| crystal | space group | functional | result |
|---|---|---|---|
| LaMoN2 | P4/mmm | vdW-DF-C09 | conventional cell volume 56.42 Å³; number of formula units Z 1; volume per atom 14.10 Å³ |
| orthorhombic platinum monosilicide | - | SevenNet-l3i5 (machine-learned potential) | conventional cell volume (Z = 4) 123.1 Å³ |
| Sr2Ti3O8 | C2/m | HSE06 | conventional cell volume (26 atoms) 344.0 Å³; volume per atom 13.23 Å³ |
| SrAl2 | P4/nmm | r2SCAN | conventional cell volume 157.7 Å³; number of formula units Z 2; volume per atom 26.28 Å³ |
| rock-salt hafnium(III) nitride | Fm-3m | MS2 | conventional cell volume 90.89 Å³; number of formula units Z 4 |
| CaAgAl2 | Cmcm | r2SCAN | conventional cell volume (16 atoms) 326.9 Å³ |
| ordered In0.75Ga0.25Sb | Fmm2 | r2SCAN | conventional cell volume 1073 Å³; number of atoms in the cell 32 |
| coloradoite (mercury(II) telluride) | - | optB88-vdW | conventional cell volume (8 atoms) 291.5 Å³ |
| wurtzite ZnSe | P63mc | PBEsol | conventional cell volume 89.30 Å³; number of atoms in the cell 4 |
| Sr3MgPtO6 | R-3c | MACE-MPA-0 (machine-learned potential) | conventional cell volume (hexagonal axes) 921.3 Å³; number of formula units Z 6 |
| Ga3AlN2As2 | P3m1 | PBE | conventional cell volume 138.0 Å³; number of formula units Z 1 |
| Sc4Sb3Te | Cmmm | r²SCAN+rVV10 | conventional cell volume 402.9 Å³; number of atoms in the cell 16; volume per atom 25.18 Å³ |
| quartz-type germanium(IV) oxide | - | MACE-MPA-0 (machine-learned potential) | conventional cell volume (9 atoms) 129.3 Å³; volume per atom 14.36 Å³ |
| La6CoHg2 | Amm2 | r2SCAN | conventional cell volume 538.0 Å³; number of formula units Z 2; volume per atom 29.89 Å³ |
| Y2ScGaAlN5 | Cm | PET-OMAD-S (machine-learned potential) | conventional cell volume 236.0 Å³; number of atoms in the cell 20; volume per atom 11.80 Å³ |
| Cd5ZnSe6 | P-3m1 | SevenNet-l3i5 (machine-learned potential) | conventional cell volume 276.3 Å³; number of formula units Z 1 |
| BeZnCd2SeTe3 | Amm2 | r²SCAN+SOC | conventional cell volume (16 atoms) 456.9 Å³ |
| Cr2SnSe5 | C2/m | r²SCAN+rVV10 | conventional cell volume 705.0 Å³; number of atoms in the cell 32 |
| NaCuIn2S4 | I-4 | HSE06 | conventional cell volume 383.7 Å³; number of atoms in the cell 16 |
| Zr2MoN3 | P-3m1 | WC | conventional cell volume 67.56 Å³; number of atoms in the cell 6 |
| ZrN | P63/mmc | PET-MAD-S 1.6 (machine-learned potential) | conventional cell volume 48.07 Å³; number of atoms in the cell 4 |
| Zr3CN2 | P-3m1 | PET-OMat-S (machine-learned potential) | conventional cell volume 74.81 Å³; number of formula units Z 1 |
| YAgSe2 | P212121 | HSE06 | conventional cell volume 400.6 Å³; number of formula units Z 4 |
| Ag23InBAs7S32 | Cm | r²SCANh | conventional cell volume (128 atoms) 2839 Å³ |